First-principles data

| compound | space group | functional | result |
|---|---|---|---|
| Rb2Pu2F7 | Cmmm | r2SCAN | Pu-projected spin moment magnitude from a calculation with spin-orbit coupling 4.64 μB; total m_s (with SOC) 10.71 μB per formula unit |
| CrNp2S6 | P21/c | r2SCAN | Cr-projected spin moment magnitude from a calculation with spin-orbit coupling 2.45 μB; Np-projected spin moment magnitude from a calculation with spin-orbit coupling 2.71 μB; S-projected spin moment magnitude from a calculation with spin-orbit coupling 0.13 μB; total m_s (with SOC) 7.78 μB per formula unit |
| Rb2UF6 | Immm | r2SCAN+U | U-projected spin moment magnitude from a calculation with spin-orbit coupling 1.59 μB; total m_s (with SOC) 1.91 μB per formula unit |
| RbUI4 | C2/m | r2SCAN+rVV10 | U-projected spin moment magnitude from a calculation with spin-orbit coupling 2.71 μB |